Computed values

Mg2ZnCoF8 (P-1) / PBEsol / cell volume V (12 atoms): 134.9 Å³
Sc3C2F (P-3m1) / WC / cell volume V: 77.06 Å³ / number of formula units Z: 1 / volume per atom: 12.84 Å³
CdZnTe2 (Fdd2) / bond-order (force field) / cell volume V: 976.8 Å³ / number of formula units Z: 8
K3InAl4Te8 (Cc) / r2SCAN / cell volume V (Z = 4): 2294 Å³
In4AlN5 (R3m) / BEEF-vdW / cell volume V (hexagonal axes): 454.2 Å³ / number of atoms in the cell: 30 / volume per atom: 15.14 Å³
Mg6PbO8 (Fm-3m) / MACE-MPA-0 (machine-learned potential) / cell volume V: 663.2 Å³ / number of atoms in the cell: 60 / volume per atom: 11.05 Å³
wurtzite cadmium(II) selenide / SevenNet-0 (machine-learned potential) / cell volume V (4 atoms): 119.9 Å³
SrTl2O2 (R-3m) / vdW-DF3-opt1 / cell volume V (hexagonal axes, Z = 3): 305.3 Å³ / volume per atom: 20.36 Å³
CoPt2IrTe6 (P2/m) / r2SCAN+rVV10 / cell volume V (80 atoms): 1870 Å³
Ni4Ta7VO24 (P1) / r2SCAN+U / cell volume V: 402.5 Å³ / number of atoms in the cell: 36
K2BaYF8 (I-4m2) / r2SCAN / cell volume V: 420.2 Å³ / number of formula units Z: 2
rhombohedral tetraboron carbide (R-3m) / PET-OMat-S (machine-learned potential) / cell volume V (hexagonal axes, Z = 9): 334.5 Å³
Pb2TiSiO6 (Fm-3m) / PBE / cell volume V: 460.7 Å³ / number of formula units Z: 4 / volume per atom: 11.52 Å³
Eu2ZnH6 (P-3m1) / PBEsol / cell volume V: 91.16 Å³ / number of formula units Z: 1 / volume per atom: 10.13 Å³
Zn(HCO2)2 (P21/c) / r2SCAN / cell volume V (18 atoms): 180.2 Å³
In5ScN6 (P31m) / r2SCAN+D3(BJ)-ATM / cell volume V: 183.3 Å³ / number of atoms in the cell: 12
CsAgO (I4/mmm) / CHGNet 0.3.0 (machine-learned potential) / cell volume V: 676.8 Å³ / number of atoms in the cell: 24 / volume per atom: 28.20 Å³
MnFeNi2 (Pmmm) / MACE-MPA-0 (machine-learned potential) (remark: not the ground state) / cell volume V: 46.29 Å³ / number of atoms in the cell: 4
YAl3Ga2N6 (P3m1) / PBEsol / cell volume V: 115.7 Å³ / number of formula units Z: 1
YNbO4 (yttrium orthoniobate) (Cmmm) / PBEsol / cell volume V: 157.1 Å³ / number of atoms in the cell: 12
Ru2CuAl (Pmmm) / LDA / cell volume V: 50.30 Å³ / number of formula units Z: 1 / volume per atom: 12.57 Å³
CdAg3 (Pm-3m) / PBEsol / cell volume V: 69.44 Å³ / number of formula units Z: 1
ZrMoIr2Si2 (Pmc21) / MACE-MPA-0 (machine-learned potential) / cell volume V: 181.5 Å³ / number of formula units Z: 2 / volume per atom: 15.12 Å³
NdRu2Ge2 (I4/mmm) / PBE / cell volume V: 185.9 Å³ / number of formula units Z: 2 / volume per atom: 18.59 Å³